Calculated properties

Compound & Space group & Functional & Volume of the conventional unit cell (hexagonal axes) [Å³] & Number of formula units Z \\
\hline
caesium iodate & R3m & vdW-DF3-opt2 & 296.2 & 3 \\